Simulation summary

Crystal	Symmetry	Theory	Result
Ba2AmOsO6	Fm-3m	r2SCAN	volume of the unit cell 607.2 Å³; number of formula units Z 4; volume per atom 15.18 Å³
hcp Ru	P63/mmc	LDA	conventional cell volume 26.30 Å³; number of atoms in the cell 2
ZrMoN2	P-6m2	TPSS	volume of the unit cell (Z = 1) 51.71 Å³; volume per atom 12.93 Å³
tetragonal SrVCoAs2	I-4m2	r2SCAN	cell volume 200.3 Å³; number of formula units Z 2
hexagonal LiRh6As4	P-6m2	r2SCAN	unit cell volume 165.6 Å³; number of formula units Z 1
triclinic Ca2Cu6Pt7AuO24	P-1	r2SCAN+U	volume of the conventional unit cell 422.8 Å³; number of atoms in the cell 40
cubic ZrNb	Pm-3m	r2SCAN	cell volume 40.43 Å³; number of formula units Z 1
tetragonal RbRhF4	I4/mcm	r2SCAN	conventional cell volume (Z = 4) 372.2 Å³